PBEsol predicts that PdBa$_2$Ge (R3m, rhombohedral) has a volume of the unit cell (hexagonal axes, Z = 3) of 449.6 Å³.

HSE06 predicts that Bi$_2$RuFeLa$_6$ (R3m, rhombohedral) has a cell volume (hexagonal axes) of 921.7 Å³, a number of atoms in the cell of 30 and a volume per atom of 30.72 Å³.

r²SCAN predicts that Ta6HfC7 (Immm) has a conventional cell volume of 315.6 Å³ and a number of atoms in the cell of 28.

r²SCAN predicts that Ag6Ga8Sn (R-3) has a cell volume (hexagonal axes) of 826.7 Å³, a number of atoms in the cell of 45 and a volume per atom of 18.37 Å³.

revPBE predicts that Cd$_3$MgSe$_4$ (P3m1, trigonal) has a unit-cell volume of 244.2 Å³ and a number of formula units Z of 1.

PBE predicts that Ni$_3$CoB$_2$ (Fmm2, orthorhombic) has a unit cell volume of 209.9 Å³ and a number of formula units Z of 4.

GFN1-xTB (tight binding) gives GeSi$_5$C$_6$ (Cm, monoclinic) a conventional cell volume (Z = 2) of 274.3 Å³.

PBE predicts that NiCoO$_2$ (R-3m, rhombohedral) has a unit cell volume (hexagonal axes) of 111.4 Å³, a number of formula units Z of 3 and a volume per atom of 9.287 Å³.

r²SCAN predicts that B$_2$O$_3$ (C2, monoclinic) has a volume of the conventional unit cell (Z = 8) of 500.0 Å³.

r²SCAN predicts that Pt$_2$ZrHf$_3$ (P4mm, tetragonal) has a unit-cell volume of 116.5 Å³ and a number of formula units Z of 1.

r2SCAN+rVV10 predicts that InZn$_2$AgSe$_4$ (Pc, monoclinic) has a unit cell volume (16 atoms) of 397.4 Å³ and a volume per atom of 24.84 Å³.

r²SCAN predicts that MnCuK$_2$S$_4$ (Fddd, orthorhombic) has a cell volume V (Z = 8) of 1553 Å³.

HSEsol predicts that BaAuZn2Si (I4mm) has a unit cell volume of 209.6 Å³ and a number of formula units Z of 2.

r2SCAN+U gives KPuSnF6 (P3) a conventional cell volume of 138.9 Å³ and a number of formula units Z of 1.

vdW-DF-cx gives IrRu (P-6m2, hexagonal) a unit cell volume (Z = 1) of 27.61 Å³.

r²SCAN gives CsH$_2$PO$_3$S (Cm, monoclinic) a cell volume V (Z = 2) of 268.0 Å³.

MACE-MPA-0+D3(BJ) (machine-learned potential) predicts that half-Heusler FeVSb has a unit cell volume of 188.0 Å³ and a number of atoms in the cell of 12.

PET-OMat-S (machine-learned potential) predicts that Al$_4$NiCoRu$_2$ (R-3m, rhombohedral) has a volume of the conventional unit cell (hexagonal axes) of 304.5 Å³ and a number of formula units Z of 3.

r²SCAN predicts that TiK₂H₆ (R32) has a cell volume (hexagonal axes, 27 atoms) of 510.3 Å³.

PBEsol gives NbTaAs$_2$ (Cm, monoclinic) a conventional cell volume of 410.9 Å³ and a number of formula units Z of 6.

r²SCAN predicts that SnRa$_2$ (Pnma, orthorhombic) has a unit cell volume of 584.6 Å³ and a number of formula units Z of 4.

r2SCAN+rVV10 predicts that Na2MgThTe4 (P2/m) has a unit cell volume (8 atoms) of 249.3 Å³.

LDA predicts that Ga$_3$AsSb$_2$ (I-4m2, tetragonal) has a cell volume of 309.7 Å³ and a number of atoms in the cell of 12.

optB86b-vdW gives Mo$_2$YB$_6$ (P6/mmm, hexagonal) a conventional cell volume (Z = 1) of 86.61 Å³.

r2SCAN+U gives BaCoO2 (P3121) a unit-cell volume (12 atoms) of 202.0 Å³.

rev-vdW-DF2 predicts that ordered PtTe$_{0.375}$Se$_{0.625}$ (Cm, monoclinic) has a volume of the unit cell (32 atoms) of 675.4 Å³.

r²SCAN predicts that ordered Mg$_{0.5}$Hg$_{0.5}$O (P3m1, trigonal) has a cell volume V (4 atoms) of 57.52 Å³.

r²SCAN predicts that TiSi$_3$O$_8$ (P2/m, monoclinic) has a cell volume V (Z = 1) of 101.3 Å³.

rev-vdW-DF2 gives PbS (I4/mmm, tetragonal) a conventional cell volume of 106.5 Å³ and a number of formula units Z of 2.

r²SCAN gives PbIr (Cmcm, orthorhombic) a volume of the unit cell of 168.8 Å³ and a number of atoms in the cell of 8.

r2SCAN+U gives ZrFeF$_6$ (Immm, orthorhombic) a unit cell volume of 271.2 Å³ and a number of formula units Z of 2.

r2SCANh gives AlV4S8 (F-43m) a unit-cell volume (52 atoms) of 948.5 Å³.